r2SCAN predicts that Cu3Co5O8 [C2/m, no. 12] (remark: another spin order may be lower) has a magnetic moment of 2.00 μB per formula unit.